DFT results

compound, space group, system, method, maximum phase-matched d_eff at 2090 nm [pm/V], phase-matched second-harmonic figure of merit d_eff²/n³ at a fundamental wavelength of 2090 nm [pm²/V²], Kurtz–Perry effective NLO coefficient dKP at a fundamental wavelength of 2090 nm [pm/V], largest nonlinear optical coefficient d at 2090 nm with all waves polarised in the same direction [pm/V]
Ga₄GeS₄, Cc, wavelength: 2090, "at 2090 nm, r2SCAN carried to HSE06's gap by Miller's rule", 4.60, 1.27, 13.36, 24.51